Crystal & Symmetry & Functional & Result \\
\hline
sodium calcium antimonide (NaCaSb) & F-43m, no. 216 & DFT (PBEsol) & cell volume 390.5 Å³; number of atoms in the cell 12 \\
Na$_{2}$PbSiSe$_{4}$ & I-42m, no. 121 & WC & cell volume (Z = 2) 430.2 Å³ \\
hafnium zirconium hydride (HfZrH$_{4}$) & R-3m, no. 166 & r2SCAN meta-GGA & cell volume (hexagonal axes) 160.8 Å³; number of formula units Z 3; volume per atom 8.934 Å³ \\
NaBiS2 & R-3m & PET-OMAD-S (machine-learned potential) & cell volume (hexagonal axes, Z = 3) 281.9 Å³ \\
magnesium vanadium germanide (MgV$_{4}$Ge$_{11}$) & P4mm, no. 99 & DFT (PBE) & cell volume (Z = 1) 275.0 Å³ \\
CaSbS2I & C2/m & r2SCAN+rVV10 & cell volume (20 atoms) 566.0 Å³; volume per atom 28.30 Å³ \\
NaTbS2 & R-3m & HSE06 hybrid DFT & cell volume (hexagonal axes, Z = 3) 275.8 Å³ \\
Y-Ru-Ni compound Y$_{4}$RuNi & I422, no. 97 & r2SCAN meta-GGA & cell volume 289.8 Å³; number of formula units Z 2; volume per atom 24.15 Å³ \\
Ac$_{2}$PoO$_{2}$ & I4/mmm, no. 139 & r2SCAN meta-GGA & cell volume 255.0 Å³; number of formula units Z 2 \\
C$_{6}$H$_{6}$BrNO & P2$_{1}$, no. 4 & r2SCAN+D3(BJ) & cell volume 314.3 Å³; number of atoms in the cell 30; volume per atom 10.48 Å³ \\
NiAgPd2In2 & P3m1 & PET-MAD-S 1.6 (machine-learned potential) & cell volume (6 atoms) 97.60 Å³; volume per atom 16.27 Å³ \\
indium gallium aluminum phosphide (InGaAlP$_{3}$) & P3m1, no. 156 & SCAN & cell volume 131.7 Å³; number of atoms in the cell 6 \\
Mg-Ni-Rh compound Mg$_{8}$Ni$_{3}$Rh & C2/m, no. 12 & SevenNet-l3i5 (machine-learned potential) & cell volume 407.5 Å³; number of atoms in the cell 24; volume per atom 16.98 Å³ \\
lanthanum telluride (LaTe$_{3}$) & Cmcm, no. 63 & r2SCAN+rVV10 & cell volume (Z = 4) 517.3 Å³; volume per atom 32.33 Å³ \\
Cu$_{2}$ZnSnSe$_{2}$S$_{2}$ & Pmn2$_{1}$, no. 31 & r2SCAN meta-GGA & cell volume 342.7 Å³; number of atoms in the cell 16; volume per atom 21.42 Å³ \\
Rb$_{2}$TlSbCl$_{6}$ & Fm-3m, no. 225 & DFT (PBEsol) & cell volume 1371 Å³; number of formula units Z 4 \\
tantalum germanide (TaGe) & Cmmm, no. 65 & PW91 & cell volume 78.68 Å³; number of formula units Z 2; volume per atom 19.67 Å³ \\
sodium scandium hafnium oxide (NaScHfO$_{4}$) & Pmc2$_{1}$, no. 26 & r2SCAN+rVV10 & cell volume 333.2 Å³; number of formula units Z 4 \\
LaYGeI$_{2}$ & R3m, no. 160 & PBE+D3(BJ) & cell volume (hexagonal axes) 510.1 Å³; number of atoms in the cell 15 \\
Bi$_{4}$As$_{2}$Se$_{3}$ & P-3m1, no. 164 & rev-vdW-DF2 & cell volume 253.3 Å³; number of atoms in the cell 9; volume per atom 28.15 Å³ \\
MgCoBO$_{4}$ & Imma, no. 74 & r2SCAN+U & cell volume (28 atoms) 219.0 Å³ \\
calcium rhodium gallium germanide (CaRh$_{3}$GaGe) & P-6m2, no. 187 & optB88-vdW & cell volume (Z = 1) 104.6 Å³ \\
barium selenide (BaSe) & P6$_{3}$/mmc, no. 194 & r2SCAN meta-GGA & cell volume 146.5 Å³; number of formula units Z 2 \\
potassium titanium oxide (K$_{2}$TiO$_{3}$) & Cmcm, no. 63 & HSE06 hybrid DFT & cell volume (Z = 4) 383.5 Å³ \\